{"compound": "ScVFeSi2", "space_group": "No. 12", "system": "no spin", "method": "r2SCAN meta-GGA", "mass density [g/cm^3]": 4.86, "cohesive energy of the solid [eV atom⁻¹]": 5.00, "electronic density of states at the Fermi level N(EF) [per eV per atom]": 0.629}
{"compound": "SrPtSn", "space_group": "No. 62", "method": "r2SCAN meta-GGA", "net magnetization [μB/atom]": 0.0}
{"compound": "LaAuGe", "space_group": "No. 186", "system": "+1.5% biaxial strain in the (0001) plane", "method": "DFT-LDA", "remark": "doubtful", "density of states N(E) averaged over approximately EF ± 0.2 eV [states/eV per atom]": 0.103}
{"compound": "ordered Al0.5Ga0.5P", "space_group": "No. 115", "method": "PBEsol+D3(BJ)", "volume per atom [Å³ per atom]": 20}
{"compound": "Tl2GeI4", "space_group": "P-62m", "method": "r2SCAN+rVV10", "volume per atom [Å³ per atom]": 37}
{"compound": "Pd3As2Se2", "space_group": "No. 164", "method": "r2SCAN meta-GGA", "net magnetization [μB/atom]": 0.0}
{"compound": "MgGeNP", "space_group": "No. 156", "system": "+2% uniaxial strain along [11-20], other dimensions held", "method": "DFT (PBEsol)", "static dielectric constant": 11}
{"compound": "ilmenite-type TlSbO3", "space_group": "R-3", "method": "HSE06 with spin-orbit coupling", "HSE06+SOC band gap indirectness (E_dir − Eg) [eV]": 0.22}
{"compound": "BaAlSi", "space_group": "No. 187", "method": "r2SCAN meta-GGA", "ω_log (r2SCAN) [meV]": 12.7, "r2SCAN London penetration depth λL in the clean limit [nm]": 77, "clean-limit coherence length (r2SCAN) [nm]": 95, "r2SCAN superconducting gap anisotropy on the Fermi surface [%]": 30, "r2SCAN product λ⟨ω²⟩ of EPC constant and mean square phonon frequency [meV²]": 197}
{"compound": "BaRhCd2F", "space_group": "No. 139", "system": "wavelength: 633, thickness: 10", "method": "r2SCAN, from the optical spectrum", "free-carrier plasma energy [eV]": 3.03}
{"compound": "ScCuSi", "space_group": "Pnma", "method": "r2SCAN+rVV10", "bandwidth of hyperbolic dispersion [eV]": 0.00, "C*ab": 5, "lightness index L*": 76, "CIE a*": -1, "CIE 1976 colour parameter b*": 5, "minimum plasma frequency over polarization directions [eV]": 1.57}
{"compound": "Al3As2Sb", "space_group": "No. 44", "method": "DFT (PBE)", "cell length a [angstrom]": 4.169, "lattice parameter b [angstrom]": 12.51, "lattice parameter c [angstrom]": 5.895, "mass density [g/cm^3]": 3.809, "mean distance to the closest neighbouring atom [angstrom]": 2.515, "avg. distance from Sb to its 4 NNs [angstrom]": 2.665}
{"compound": "cubic argentous oxide", "space_group": "No. 224", "method": "DFT (PBEsol)", "elastic stiffness constant C11 [GPa]": 89.38, "elastic stiffness constant C12 [GPa]": 87.22, "elastic stiffness constant C44 [GPa]": -2.10}
{"compound": "L12 YIn3", "method": "DFT (PBEsol)", "Fermi-surface average of vF [10⁵ m/s]": 6.421, "shear modulus (VRH average) [GPa]": 30.32, "E_Hill [GPa]": 78.30, "elastic stiffness constant C11 [GPa]": 99.91, "elastic stiffness constant C12 [GPa]": 43.83, "elastic stiffness constant C44 [GPa]": 31.94}
{"compound": "CsPbZrF7", "space_group": "No. 63", "method": "r2SCAN meta-GGA", "formation enthalpy [eV atom⁻¹]": -3.4}
{"compound": "HoNbRu4Ge2", "space_group": "No. 141", "system": "no spin", "method": "DFT (PBE)", "formation enthalpy [eV atom⁻¹]": -0.4}